DFT results

Calculations on orthorhombic LiGd₄CuO₈ in Cmmm, orthorhombic with r²SCAN yield a net magnetization of 0.0 μ_B/atom.
With r2SCAN+rVV10, we obtain for tetragonal Cs₂EuCl₄ in I4/mmm, tetragonal an average partial charge on cesium by Bader partitioning of 0.88 e, an average partial charge on europium by Bader partitioning of 1.56 e and an average partial charge on chlorine by Bader partitioning of -0.83 e.
With PBEsol+DMFT at 600 K with a fixed double counting, we obtain for monoclinic Nb₂V₃Sb₄ in C2/m, monoclinic (double counting: fixed, bands: pbesol, kelvin: 600) a magnetic-ion share of the DMFT DOS at the gap edge where that share is smaller (0 if gapless or if a wide band sets the gap) of 0.00 %.
With r²SCAN, we obtain for triclinic Pt₅Cu₃ in P1, triclinic a density of states at the Fermi level with spin-orbit coupling of 0.83 per eV per atom and a cohesive energy with SOC of 4.79 eV/atom.
With r2SCAN+U, we obtain for Ba2CuMn(P2O7)2 in P1 a shear modulus G of 30.0 GPa, a Young's modulus of 77.4 GPa, a Poisson's ratio of 0.29, a D_calc of 4.25 g/cm³, a bulk modulus B of 53.0 GPa and a universal anisotropic index of 1.8.
Calculations on SrTi₀.₇₅Hf₀.₂₅O₃/bismuth scandate, (001) orientation, at the in-plane lattice constant of BiScO₃ with a dielectric-dependent hybrid + spin-orbit coupling (remark: this method failed a lab check: barrier for electrons) yield a conduction band offset Ec(BiScO₃) − Ec(SrHf₀.₂₅Ti₀.₇₅O₃) of 0.576 eV.
With r2SCAN+rVV10, we obtain for a tetragonal lanthanum oxychloride (001)/cubic cesium auride (110) stack an interfacial work of separation of 0.292 J/m^2, a shortest film–substrate distance of 3.29 Å and an interface dipole Δ of 0.820 eV.
Calculations on hexagonal ThRhSn in P6̄2m, hexagonal with PBEsol + spin-orbit coupling yield a highest phonon energy ħω_max of 26 meV.
Calculations on monoclinic Mg₂AgZnGa in P2₁/m, monoclinic with r²SCAN yield a gallium electric field gradient (Vzz) of -3.74 ×10²¹ V/m², a gallium electric field gradient (EFG) asymmetry parameter of 0.37, a size of the Ga NMR quadrupolar coupling CQ of 15.5 MHz and a highest Ga NQR frequency of 7.90 MHz.
With HSE06, we obtain for Ca2VN3 in Cmc21 a theoretical VBM–CBM gap of 3.0 eV.
With r2SCAN+U, we obtain for cubic LaMn₃Sc₄O₁₂ in Im3̄, cubic a shear modulus G of 95.8 GPa, a Young's modulus of 246 GPa, a Poisson's ratio of 0.28, a D_calc of 4.89 g/cm³, a bulk modulus B of 188 GPa and a universal anisotropic index of 0.00.
With r²SCAN, we obtain for tetragonal NaLi₂Cl₃ in I4/mmm, tetragonal an average volume per atom of 19 Å³/atom.
Calculations on a pair made of a N-on-Se substitution and a Mo-on-W substitution (N_Se–Mo_W) in 2H-WSe₂ with HSE06 yield an E(0/-1) - E_VBM of 0.37 eV and an E_CBM - E(0/-1) of 1.08 eV.
Calculations on Zn vacancy in orthorhombic ZnSiN2 in Pna21 with HSE06 (remark: further charges may be stable) yield a PL FWHM (300 K, electron capture, initial charge -1) of 0.64 eV.
With r²SCAN, we obtain for cubic Fe₆Al₂B in Fm3̄m, cubic a D_calc of 6.28 g/cm³.
Calculations on orthorhombic Li₄Ba₂GeSi in Pmm2, orthorhombic with r²SCAN yield a germanium electric field gradient (Vzz) of 4.61 ×10²¹ V/m², a germanium electric field gradient (EFG) asymmetry parameter of 0.05, a size of the Ge NMR quadrupolar coupling CQ of 21.8 MHz, a highest Ge NQR frequency of 3.64 MHz, a silicon electric field gradient (Vzz) of 1.71 ×10²¹ V/m² and a silicon electric field gradient (EFG) asymmetry parameter of 0.02.
With r²SCAN, we obtain for a neutral Y monovacancy (V_Y) in tetragonal BaYCo₄P₄ in P4/mmm, tetragonal (40-site supercell) (remark: doubtful: the cells may be in different spin or electronic states, so their differences needn't come from the stated change) an electronic density of states near the Fermi level (within about 0.4 eV) of 0.554 states/eV per atom.
Calculations on a neutral Sr vacancy in Sr4Hf3ZrO12 in P-1 (site 2i at 0.49 0.97 0.25, Sr-rich) with r²SCAN yield an unrelaxed defect formation energy of 10.74 eV and a total magnetic moment change ΔM of 2 Bohr magnetons.
With DD-RSH-CAM with spin-orbit coupling, we obtain for triclinic Pb₆Y₂HfSn₂Te₁₃ in P1̄, triclinic a theoretical bandgap difference (lowest direct − fundamental, DD-RSH-CAM) of 0.11 eV.
Calculations on a-Ge₂₁Te₇₉ with r2SCAN+rVV10 (remark: a learned potential made the glass; this method failed its lab check; its conductivities tend to be low) yield a thermal conductivity at 100 K from Allen-Feldman theory of 0.122 W/m·K, a thermal conductivity at 150 K from Allen-Feldman theory of 0.126 W/m·K, a thermal conductivity at 200 K from Allen-Feldman theory of 0.128 W/m·K, a thermal conductivity at 250 K from Allen-Feldman theory of 0.128 W/m·K, a thermal conductivity at 400 K from Allen-Feldman theory of 0.129 W/m·K and a thermal conductivity at 500 K from Allen-Feldman theory of 0.129 W/m·K.
Calculations on α-GaO(OH) (T/K = 300) with r²SCAN yield a phonon frequency below which 50% of the heat is carried for a grain size of 100 nm of 122 cm^-1 and a phonon frequency below which 90% of the heat is carried for a grain size of 100 nm of 292 cm^-1.
With r²SCAN, we obtain for tetragonal Ca₂HfRh₅Si₂ in P4/mbm, tetragonal a density of states at the Fermi level with spin-orbit coupling of 0.27 per eV per atom and a cohesive energy with SOC of 5.46 eV/atom.
Calculations on Ta3Nb4 in I4/mmm (-2.4% biaxial strain in the (001) plane, other dimensions held) with MS-B86bl yield an electronic density of states near the Fermi level (within about 0.2 eV) of 1.380 states/eV per atom, an E_strained − E_unstrained of 28.14 meV/atom and a mean in-plane stress σ∥ (positive = tensile) of -10.81 GPa.
With r²SCAN, we obtain for trigonal Li₆HfTi₂N₆ in P3̄, trigonal an energy above hull (E_hull) of 23 meV/atom, a cohesive energy (E_coh) of 4.86 eV/atom, a D_calc of 4.78 g/cm³ and an energy of formation including the spin-orbit interaction of -1.263 eV/atom.
With r²SCAN, we obtain for cubic Cu₅Zn₈ in I4̄3m, cubic a N(EF) of 0.15 per eV per atom.
With r2SCAN+rVV10, we obtain for hexagonal Mn₃SbTe₃ in P6₃/m, hexagonal (T/K = 300) (remark: metallic, and in good metals electrons carry most of the heat; the lattice part leaves out scattering by electrons, so may be too high) a lattice thermal conductivity κL of 1.2 W/m·K, a monoisotopic lattice thermal conductivity of 1.2 W/m·K, a κL at 100 nm grain size of 0.94 W/m·K, a thermal diffusivity α (lattice only) of 0.80 mm²/s, an isochoric volumetric heat capacity of 1.49 MJ/(m³ K) and a mode-heat-capacity-weighted average anharmonic linewidth as a percentage of frequency of 3.3.
Calculations on trigonal TiMo₃Ga₂C₂ in P3m1, trigonal with r²SCAN yield an optical reflectivity R at 450 nm of 49 %, an optical reflectivity R at 550 nm of 49 %, an optical reflectivity R at 633 nm of 49 % and an optical reflectivity R at 650 nm of 50 %.
With GGA-PBEsol, we obtain for CaTlInPbBr6 in R3 a Debye temperature from elastic wave velocities of 105.1 K.
With r²SCAN, we obtain for tetragonal NbPd₄Zn₅ in P4/mmm, tetragonal a bulk elastic modulus of 159 GPa.
With r2SCAN+rVV10, we obtain for orthorhombic C₈H₉BrO₂ in Pnma, orthorhombic an average atomic basin volume of carbon from Bader analysis of 9.6 Å3, an average atomic basin volume of hydrogen from Bader analysis of 6.2 Å3, an average atomic basin volume of oxygen from Bader analysis of 14.6 Å3 and an average atomic basin volume of bromine from Bader analysis of 33.6 Å3.
With GGA-PBEsol, we obtain for orthorhombic InNbBr₅ in Imma, orthorhombic an E_form of -0.9 eV/atom.
Calculations on monoclinic Mg₂AlSn in P2₁/m, monoclinic with r²SCAN yield an imaginary part of the dielectric constant due to interband transitions at 3 eV of 18 and an imaginary part of the dielectric constant due to interband transitions at 5 eV of 3.1.